First-principles data

1. KWO₃ [Cmcm, orthorhombic]: r2SCAN volume of the conventional unit cell (20 atoms) 272.0 Å³, volume per atom 13.60 Å³
2. Sc₂InN₃ [Immm, orthorhombic]: MACE-MPA-0 (machine-learned potential) unit cell volume 142.7 Å³, number of atoms in the cell 12
3. CaPbSe2 [R-3m]: LDA unit-cell volume (hexagonal axes) 318.5 Å³, number of formula units Z 3
4. Fe₆AlGaSi₄ [P6/mmm, hexagonal]: HISS (remark: doubtful) cell volume 169.1 Å³, number of formula units Z 1, volume per atom 14.09 Å³
5. ordered Ge₀.₅Si₂.₅C [Pmm2, orthorhombic]: GFN1-xTB (tight binding) unit cell volume (8 atoms) 129.1 Å³, volume per atom 16.13 Å³
6. In3TeSeS2 [P1]: PBEsol cell volume V 171.9 Å³, number of atoms in the cell 7, volume per atom 24.55 Å³
7. AcPdPt₂Ga₂ [P3̄m1, trigonal]: r2SCAN unit cell volume 117.5 Å³, number of formula units Z 1
8. RbSbClF5 [Cmcm]: PBEsol unit cell volume (Z = 4) 676.2 Å³
9. HfPdCuSi₂ [I4̄m2, tetragonal]: vdW-DF-cx cell volume (Z = 2) 148.6 Å³, volume per atom 14.86 Å³
10. SiB₂O₅ [P1, triclinic]: r2SCAN+rVV10 cell volume V 102.6 Å³, number of atoms in the cell 8
11. Mg₂Ta₂O₇ [C2/m, monoclinic]: PBEsol volume of the unit cell (Z = 2) 298.0 Å³
12. KLaNbMoO₆ [C2/c, monoclinic]: r2SCAN volume of the unit cell (40 atoms) 519.2 Å³
13. rock-salt ZrN [Fm-3m]: rev-vdW-DF2 unit cell volume 96.03 Å³, number of atoms in the cell 8, volume per atom 12.00 Å³
14. NaBa₄B₃N₆ [Im3̄m, cubic]: r2SCAN cell volume 495.3 Å³, number of atoms in the cell 28
15. sodium hydrogen selenide (NaHSe) [Pmn2₁, orthorhombic]: PBEsol unit cell volume (6 atoms) 113.4 Å³, volume per atom 18.90 Å³
16. TlCdFeF₆ [P3̄1c, trigonal]: r2SCAN+U unit cell volume 319.1 Å³, number of formula units Z 2
17. Sn₂PbCdS₄ [Cmmm, orthorhombic]: vdW-DF-cx unit cell volume (16 atoms) 379.2 Å³
18. KTaF6 [Fm-3m]: HSE06 cell volume V 763.6 Å³, number of formula units Z 4, volume per atom 23.86 Å³
19. Ni4AuS8 [F-43m]: r2SCAN unit cell volume (Z = 4) 895.4 Å³
20. ordered Ge₀.₂₅Si₀.₇₅ [Fmm2, orthorhombic]: LAK unit-cell volume (16 atoms) 356.3 Å³, volume per atom 22.27 Å³
21. SrPbNb₂O₈ [C2/m, monoclinic]: r2SCAN unit cell volume 407.0 Å³, number of formula units Z 2
22. CsLiGeF₆ [P312, trigonal]: BEEF-vdW cell volume (Z = 1) 160.5 Å³
23. Mg2GaAsN4 [Pmn21]: PET-MAD-S 1.6 (machine-learned potential) unit cell volume 188.7 Å³, number of formula units Z 2, volume per atom 11.80 Å³
24. Ti2VO5 [Cc]: r2SCAN+U unit cell volume 341.4 Å³, number of atoms in the cell 32